[r2SCAN+U+rVV10] KPb₂TiBr₈ (space group P1̄): energy above hull = 48 meV/atom, density = 5.06 g/cm³, formation energy with spin-orbit coupling = -1.255 eV/atom
[r2SCAN meta-GGA] BaOsH₉ (space group P6₃/mmc): field gradient Vzz (Ba) = -7.24 ×10²¹ V/m², field gradient's asymmetry (Ba) = 0.00, quadrupole coupling size (Ba) = 41.3 MHz, highest NQR line (Ba) = 20.7 MHz
[r2SCAN shifted to the HSE06 gap] FrAm(PO4)2 (space group C2/m): refractive index at long wavelengths = 2.12, electronic permittivity = 4.48, refractive index at 589 nm = 2.51, birefringence at long wavelengths = 0.215, birefringence at 589 nm = 0.581, onset of direct absorption at 1 per μm = 1.55 eV
[r2SCAN meta-GGA] Ti₆PdAu (space group Pm3̄): field gradient Vzz (Ti) = 3.82 ×10²¹ V/m², field gradient's asymmetry (Ti) = 0.05, quadrupole coupling size (Ti) = 22.8 MHz, highest NQR line (Ti) = 4.89 MHz, field gradient Vzz (Pd) = -0.14 ×10²¹ V/m², field gradient's asymmetry (Pd) = 0.00
[r2SCAN meta-GGA] Y₂Mo₃Si₄(001) (space group P2₁/c), outermost layer half a layer of Mo, subsurface Y: work function = 3.4 eV
[DFT (PBEsol)] Ni₂AgCuIn₂ (space group P3m1), -2% biaxial strain parallel to (112̄0): volume = 15 Å³/atom
[PET-MAD-S 1.6 (machine-learned potential)] InAlB2Sb3P (space group Pmm2): shear modulus (Hill average) = 36.02 GPa, Young's modulus (Hill average) = 92.37 GPa, highest zone-centre vibration of the computed cell = 566.5 cm⁻¹, energy of mixing from InAlB2P4 and InAlB2Sb4 in the Pmm2 structure = 33.72 meV/atom, Poisson's ratio (Hill average) = 0.282, Vickers hardness (empirical estimate) = 5.440 GPa
[r2SCAN with HSE06 band edges] Cu₂MgO₄ (space group I4₁/a), O-site F (F_O), atomic chemical potentials pinned by the products of host decomposition (remark: further charges may be stable): formation energy with Fermi level in mid gap = 0.79 eV
[r2SCAN+rVV10] glassy B₂O₃-SiO₂-Y₂O₃ (28 mol% B₂O₃ and 23.5 mol% Y₂O₃, balance SiO₂) (remark: a learned potential made the glass): longitudinal speed of sound = 5.45 km/s, transverse speed of sound = 2.91 km/s
[r2SCAN + SOC] Ti₃NbCo (space group C2/m): orbital moments (spins along b, Co) = 0.040 μB
[DFT (PBEsol)] ZrZn (space group Pm3̄m) (remark: doubtful): resistivity at 300 K = 30 μΩ cm
[r2SCAN+rVV10 with HSE06 band edges] In₂AlSb₃ (space group I4̄m2), antisite In on the Al sublattice (In_Al), in the growth regime where the defect forms most readily: formation energy with Fermi level in mid gap = -0.04 eV
[r2SCAN meta-GGA] Nb₄Ge₂CN (space group P3̄m1): interband ε2 (0.5 eV) = 32, interband ε2 (0.75 eV) = 34, interband ε2 (1 eV) = 36, interband ε2 (1.25 eV) = 37, interband ε2 (1.5 eV) = 40, interband ε2 (2 eV) = 21
[r2SCAN meta-GGA] Ba₂LaAsO₆ (space group Fm3̄m) (remark: without LO-TO splitting): highest zone-center phonon = 737 cm-1
[r2SCAN+rVV10] BaCaInN (space group Cmcm): states at the Fermi level per eV per atom of its element (Ba 5d) = 0.25, states at the Fermi level per eV per atom of its element (Ca 3d) = 0.051, states at the Fermi level per eV per atom of its element (In 5s) = 0.014, states at the Fermi level per eV per atom of its element (In 5p) = 0.78, states at the Fermi level per eV per atom of its element (N 2p) = 0.17
[r2SCAN+U] Cs2USCl5 (space group I4mm): sizes of spin moments (with spin-orbit coupling, U) = 1.04 μB
[r2SCAN meta-GGA] CaInGaF₆ (space group P312) (remark: signs depend on the cell's orientation): piezoelectric stress coefficient (e14) = 0.00 C/m², piezoelectric stress coefficient (e22) = -0.62 C/m²
[DFT (PBEsol)] Ti₃Ir(110) (space group Fm3̄m), 8.8 Å slab: density of states within about 0.2 eV of the Fermi level = 1.492 states/eV per atom
[r2SCAN meta-GGA] Ta₂AlC MAX phase: volume = 14 Å³/atom
[r2SCAN meta-GGA] TiAuGaAl (space group Pmmm): states at Fermi level with spin-orbit coupling = 0.47 per eV per atom
[r2SCAN meta-GGA] La9Al3N2 (space group P-3m1): plasma frequency = 2.80 eV, rms Fermi velocity = 3.84 ×10⁵ m/s, resistivity times mean free path = 25.3 ×10⁻¹⁶ Ω m², lowest plasma frequency = 2.65 eV, highest plasma frequency = 3.07 eV, resistivity times mean free path along best axis = 21.5 ×10⁻¹⁶ Ω m²
[r2SCAN meta-GGA] PdPtAgSn (space group F4̄3m): volume = 17 Å³/atom
[mBEEF] Ti2W2Co2NiPt (space group Cmmm): density of states within about 0.2 eV of the Fermi level = 0.878 states/eV per atom
[r2SCAN meta-GGA] Y₂PtAl₃ (space group R3̄m): mean Bader basin volume (Y) = 16.1 Å³, mean Bader basin volume (Pt) = 32.2 Å³, mean Bader basin volume (Al) = 17.1 Å³
[r2SCAN meta-GGA] Ti12AgZn3 (space group P4/mmm), Li substituting for Zn (site 1 of 2), 1 in 6: lattice constant a = 4.023 Å, lattice constant c = 16.14 Å, mean distance from the doped site to its 12 nearest neighbours = 2.850 Å, change in volume per atom = 0.435 %
[DFT (PBEsol)] Ba₂Mo₂PO₅ (space group P4/mmm): elastic constant C33 = 349.4 GPa, elastic constant C44 = 64.70 GPa, Poisson's ratio (Hill average) = 0.277, longitudinal speed of sound in a polycrystal = 6.547 km/s, transverse speed of sound in a polycrystal = 3.633 km/s, elastic Debye temperature = 495.9 K
[DFT (PBEsol)] LaRhIn(101̄0) (space group P6̄2m), 6.5 Å slab: density of states within about 0.2 eV of the Fermi level = 0.665 states/eV per atom
[r2SCAN+rVV10 with HSE06 band edges] Ba4SeS3 (space group Cmmm), Ba vacancy, site 4j at 0 0.25 0.5, in the growth that favours it most (remark: further charges may be stable): formation energy with Fermi level in mid gap = 1.51 eV
[r2SCAN meta-GGA] Sr7Ag24AuF48 (space group Cmm2): volume = 17 Å³/atom
[r2SCAN meta-GGA] Ti₂Co₂In (space group Immm): nearest neighbours (Co–Co) = 2.17 Å, nearest neighbours (Ti–Co) = 2.47 Å, nearest neighbours (Co–In) = 2.62 Å
[r2SCAN meta-GGA] Mg6Rh5 (space group Immm): width of hyperbolic range = 0.00 eV, mean interband ε2 from 800 to 2500 nm = 33
[r2SCAN+rVV10] ordered AlSb₀.₇₅As₀.₂₅ (space group P4̄3m), neutral Sb-site vacancy (V_Sb), Sb-rich conditions: unrelaxed formation energy = 4.55 eV